BaTi4O9 (space group Pmmn) by r²SCAN → one-dimensional r.m.s. amplitude of vibration of barium atoms at 298 K 0.123 angstrom, one-dimensional r.m.s. amplitude of vibration of titanium atoms at 298 K 0.067 angstrom, one-dimensional r.m.s. amplitude of vibration of oxygen atoms at 298 K 0.087 angstrom
Sr2FeH6 (space group Fm-3m) by r²SCAN → one-dimensional r.m.s. amplitude of vibration of strontium atoms at 298 K 0.087 angstrom, one-dimensional r.m.s. amplitude of vibration of iron atoms at 298 K 0.075 angstrom, one-dimensional r.m.s. amplitude of vibration of hydrogen atoms at 298 K 0.149 angstrom